Simulation summary

Formula  Symmetry  Theory  First phononic band gap edge ratio from a machine-learned interatomic potential (upper/lower, 1 when there is no gap)  Zero-point vibrational energy (ZPVE) from a machine-learning interatomic potential [meV per atom]  Vibrational entropy at 298 K from a machine-learning potential [J/(mol K)]
tin selenide (Sn3Se5)  C2/m  PET-MAD, harmonic, on a structure that the potential relaxed and DFT didn't  1  23.7  327.2